r2SCAN+rVV10 shifted to the HSE06 gap run on methylammonium hexafluorosilicate (Pnnm) finished: refractive index for 589 nm light polarised parallel to the a-axis = 1.40, nb(589 nm) = 1.41, nc(589 nm) = 1.40
r2SCAN+U run on WSrF6 (R-3) finished: zz component of the Sr electric-field-gradient tensor in its principal axis system = -2.34 ×10²¹ V/m², η of the EFG at Sr = 0.00, absolute value of eQV_zz/h at the strontium nucleus = 17.2 MHz, maximum strontium nuclear quadrupole resonance (NQR) frequency = 2.87 MHz, zz component of the W electric-field-gradient tensor in its principal axis system = 31.5 ×10²¹ V/m², η of the EFG at W = 0.00
HSE06 run on SrCaY4Ag4Au2 (Imm2) finished: calculated band gap = 0.00 eV
r2SCAN run on Mg (I4/mmm) finished: spectral width of the hyperbolic regime = 0.00 eV, absorptive part ε2 of the interband dielectric function averaged from 800 to 2500 nm = 59
r2SCAN+rVV10 run on Au(111) on scheelite-type BaWO4(101) finished: interfacial distance = 2.64 angstrom
r2SCAN+U run on MnLi4O4 (P-1) finished: hull distance = 116 meV/atom, volumetric mass density = 3.00 g/cm3
r2SCAN+rVV10 run on Sb2AsSe (Cm) finished: elastic constant C11 = 63.5 GPa, elastic constant C12 = 19.7 GPa, elastic constant C13 = 23.6 GPa, elastic constant C22 = 93.0 GPa, elastic constant C23 = 46.7 GPa, elastic constant C33 = 59.8 GPa
r2SCAN run on SrRh2P4 (I4/mmm) finished: zz component of the P electric-field-gradient tensor in its principal axis system = 5.94 ×10²¹ V/m², η of the EFG at P = 0.55
r2SCAN run on CuNbGe(001) slab (P4/nmm) finished: surface energy σ = 1.76 J/m2
rVV10 run on InGaS3 (Cmc21), -1.5% biaxial strain in the (010) plane finished: E(ε) − E(0) = 3.921 meV/atom, ⟨σ∥⟩ (tension positive) = -1.837 GPa
r2SCAN+U+rVV10 run on alpha-FeC2O4·2H2O finished: upper limit of the phonon spectrum = 3551 cm⁻¹, highest Γ-point LO phonon wavenumber = 3551 cm⁻¹, mean phonon frequency = 907 cm⁻¹, Debye temperature from the first moment of the phonon density of states = 1741 K, largest frequency gap in the phonon band structure = 1603 cm⁻¹, zero-point energy = 168.8 meV/atom
HSE06 with spin–orbit coupling run on Nb3S5 (P1), electron transport finished: Seebeck coefficient (1e+18 cm⁻³ doping, 300 K) = 19 μV K⁻¹, Seebeck coefficient (1e+19 cm⁻³ doping, 300 K) = 14 μV K⁻¹, Seebeck coefficient (1e+20 cm⁻³ doping, 300 K) = -29 μV K⁻¹, Seebeck coefficient (1e+21 cm⁻³ doping, 300 K) = -34 μV K⁻¹
r2SCAN run on Fe3CoP4 (Pm) finished: relative change in magnetic moment per unit volumetric strain, (dM/M)/(dV/V) = 4.25, bulk modulus −V(∂P/∂V) = 185 GPa
r2SCAN run on Mg2YSi2 (P-3m1) finished: modulus of elasticity in shear = 34 GPa, E-modulus = 86 GPa
r2SCAN run on Ru4Sr11O24 (I4_1/a) finished: mean atomic volume = 13.9 Å^3/atom
r2SCAN+rVV10 run on GaCeBa2S5 (Cmc2_1) finished: electron effective mass m* = 0.56 m0